First-principles data

r²SCAN+rVV10 gives C₈H₈Cu₃Na₂O₁₆ (space group P-1) a C45 of 0.4 GPa, a C46 of 2.1 GPa and a C56 of 0.5 GPa.
DFT (r2SCAN) predicts that GaIrTiMg (space group F-43m) has a C11 of 195 GPa, a C12 of 145 GPa and a C44 of 117 GPa.
r²SCAN+rVV10 gives Sr4SeS3 (space group C2/m) a C44 of 30.9 GPa, a C55 of 37.7 GPa, a C66 of 47.4 GPa, a C15 of -4.7 GPa, a C25 of -10.0 GPa and a C35 of 14.5 GPa.
r²SCAN+rVV10 predicts that In₂ZnSe₂S₂ (space group C2) has a C11 of 90.1 GPa, a C12 of 32.9 GPa, a C13 of 11.7 GPa, a C22 of 56.0 GPa, a C23 of 29.3 GPa and a C33 of 69.4 GPa.
r²SCAN+rVV10 gives GaCuGeTe₄ (space group I-4) a C11 of 60.9 GPa, a C12 of 30.0 GPa, a C13 of 28.6 GPa, a C33 of 60.3 GPa, a C44 of 30.6 GPa and a C66 of 34.9 GPa.
r²SCAN+U gives Mn₅MgO₈ (space group I-4m2) a C11 of 287 GPa, a C12 of 79.0 GPa, a C13 of 104 GPa, a C33 of 170 GPa, a C44 of 60.9 GPa and a C66 of 27.3 GPa.
DFT (r2SCAN) predicts that Remeika phase Sn₁₃Ru₄La₃ has a C11 of 162 GPa, a C12 of 56.8 GPa and a C44 of 34.3 GPa.
r²SCAN+rVV10 predicts that Sr2Sc2Sb2S (space group I4/mmm) has a C11 of 125 GPa, a C12 of 28.2 GPa, a C13 of 20.0 GPa, a C33 of 103 GPa, a C44 of 19.9 GPa and a C66 of 17.5 GPa.
r²SCAN+U gives NiTi₃V₂P₆O₂₄ (space group R3) a C11 of 239 GPa, a C12 of 107 GPa, a C13 of 91.5 GPa, a C33 of 193 GPa, a C44 of 69.1 GPa and a C14 of -0.7 GPa.
r²SCAN+U predicts that MnZnF₅ (space group C2/c) (remark: elastically unstable) has a C44 of 9.1 GPa, a C55 of 51.8 GPa, a C66 of 7.7 GPa, a C15 of 46.3 GPa, a C25 of -26.7 GPa and a C35 of -9.9 GPa.
DFT (r2SCAN) predicts that CrSi2-type NbGe₂ has a C11 of 287 GPa, a C12 of 69.8 GPa, a C13 of 74.1 GPa, a C33 of 397 GPa and a C44 of 112 GPa.
DFT (r2SCAN) gives SnZr₃S (space group Pnma) a C44 of 70.5 GPa, a C55 of 66.6 GPa and a C66 of 92.6 GPa.
DFT (r2SCAN) predicts that GaV₅B₂ (space group I4/mcm) has a C11 of 459 GPa, a C12 of 103 GPa, a C13 of 121 GPa, a C33 of 346 GPa, a C44 of 162 GPa and a C66 of 155 GPa.
DFT (r2SCAN) predicts that MgAlO₅P (space group P2₁/c) has a C11 of 219 GPa, a C12 of 60.6 GPa, a C13 of 75.9 GPa, a C22 of 167 GPa, a C23 of 61.1 GPa and a C33 of 177 GPa.
DFT (r2SCAN) predicts that La7Pt5In6Ge3 (space group P-6) has a C11 of 124 GPa, a C12 of 51.1 GPa, a C13 of 70.0 GPa, a C33 of 112 GPa and a C44 of 41.0 GPa.
r²SCAN+rVV10 gives NbMn₂S₆ (space group C2/m) a C44 of 40.7 GPa, a C55 of 36.5 GPa, a C66 of 27.7 GPa, a C15 of 12.5 GPa, a C25 of 6.0 GPa and a C35 of 33.5 GPa.
DFT (r2SCAN) gives Al₄RhFe₂ (space group P2/m) a C46 of 3.6 GPa.
DFT (r2SCAN) gives BiPd₂BaAs (space group P2₁/m) a C11 of 107 GPa, a C13 of 56.4 GPa, a C23 of 50.7 GPa and a C33 of 104 GPa.
r²SCAN+U predicts that V₆Fe₄Cu₃O₂₄ (space group P1) has a C11 of 234 GPa, a C12 of 75.1 GPa, a C13 of 73.3 GPa, a C22 of 160 GPa, a C23 of 59.5 GPa and a C33 of 136 GPa.
DFT (r2SCAN) gives Pd₄Sb (space group I4/m) a C16 of -36.2 GPa.
r²SCAN+rVV10 gives In₂Zn₃F₈ (space group C2/m) a C46 of -3.9 GPa.
DFT (r2SCAN) gives Pd₄Eu₃As₄ (space group Pmmm) a C44 of 41.6 GPa, a C55 of 37.5 GPa and a C66 of 37.2 GPa.
r²SCAN+U+rVV10 predicts that rhombohedral CrCl₃ has a C15 of -1.8 GPa.
DFT (r2SCAN) gives ZnAs2 (space group I4122) a C11 of 72.1 GPa, a C12 of 49.3 GPa, a C13 of 33.5 GPa, a C33 of 111 GPa, a C44 of 44.2 GPa and a C66 of 53.4 GPa.
DFT (r2SCAN) predicts that MgY₃La₃S₈ (space group R-3m) has a C11 of 134 GPa, a C12 of 42.8 GPa, a C13 of 61.1 GPa, a C33 of 122 GPa, a C44 of 62.5 GPa and a C14 of -23.7 GPa.
r²SCAN+rVV10 and r²SCAN predicts that AlLa₃Te₆ (space group Cmc2₁) has a C11 of 75.4 GPa, a C12 of 27.6 GPa, a C13 of 28.8 GPa, a C22 of 64.8 GPa, a C23 of 22.5 GPa and a C33 of 67.8 GPa.
DFT (r2SCAN) gives NbTiZr₂O (space group P4/mmm) a C11 of 233 GPa, a C12 of 95.7 GPa, a C13 of 115 GPa, a C33 of 271 GPa, a C44 of 73.6 GPa and a C66 of 60.7 GPa.
DFT (r2SCAN) predicts that AlTa₃P₆O₂₄ (space group R3) has a C11 of 201 GPa, a C12 of 70.2 GPa, a C13 of 73.8 GPa, a C33 of 82.1 GPa, a C44 of 62.1 GPa and a C14 of -10.5 GPa.
DFT (r2SCAN) gives GdFe4B (space group P6/mmm) a C11 of 254 GPa, a C12 of 85.7 GPa, a C13 of 87.6 GPa, a C33 of 281 GPa and a C44 of 82.3 GPa.
r²SCAN+rVV10 gives In₂MoO₁₀Te₂ (space group P2₁/c) a C11 of 132 GPa, a C12 of 58.1 GPa, a C13 of 29.7 GPa, a C22 of 138 GPa, a C23 of 33.3 GPa and a C33 of 79.3 GPa.
DFT (r2SCAN) predicts that NiBaSi₃ (space group Cmcm) has a C44 of 78.7 GPa, a C55 of 36.6 GPa and a C66 of 68.8 GPa.
r²SCAN+rVV10 gives Au₃CsS₂ (space group P-3m1) a C11 of 31.4 GPa, a C12 of 16.0 GPa, a C13 of 14.2 GPa, a C33 of 19.5 GPa, a C44 of 11.4 GPa and a C14 of -4.4 GPa.